Q: What does DFT-PBEsol give for Cs2PtH4 [I4/mmm]?
A: The lowest optical phonon at the zone centre (negative if imaginary) is 34.10 cm⁻¹, the mean electronic relative permittivity is 3.029, the long-wavelength refractive index (mean over directions) is 1.740 and the birefringence (extraordinary less ordinary index) is -0.034.

Q: What does DFT-PBEsol give for NaLaIn2Br6 [R3]?
A: The lowest optical phonon at the zone centre (negative if imaginary) is 34.95 cm⁻¹, the mean electronic relative permittivity is 3.995, the long-wavelength refractive index (mean over directions) is 1.999 and the birefringence (extraordinary less ordinary index) is -0.044.

Task: estimate the PET-OMat-S (machine-learned potential) result for Cd2HgSeTe2 [Cm] ([001]–[010] shear strain: +2.25%).
Answer: lowest optical phonon at the zone centre (negative if imaginary) 26.87 cm⁻¹

Q: What does DFT-PBEsol give for Na2Cd2SSe2 [C2/m]?
A: The lowest optical phonon at the zone centre (negative if imaginary) is 52.27 cm⁻¹.

Q: What does DFT-PBEsol give for BeCa2O3 [Imm2] (remark: doubtful: two programs disagree under PBEsol)?
A: The lowest optical phonon at the zone centre (negative if imaginary) is 68.82 cm⁻¹.

Q: What does DFT (r2SCAN) give for KNaTiF6 [P312]?
A: The lowest optical phonon at the zone centre (negative if imaginary) is 53.85 cm⁻¹, the mean electronic relative permittivity is 1.966, the long-wavelength refractive index (mean over directions) is 1.402 and the birefringence (extraordinary less ordinary index) is -0.019.

Q: What does SevenNet-l3i5+D3(BJ) (machine-learned potential) give for LaYCu2O4 [P-3m1]?
A: The lowest optical phonon at the zone centre (negative if imaginary) is 30.49 cm⁻¹.

Task: estimate the DFT (r2SCAN) result for KRbIn2As2O [Cm] ([010]–[100] shear strain: +2.25%).
Answer: lowest optical phonon at the zone centre (negative if imaginary) 65.96 cm⁻¹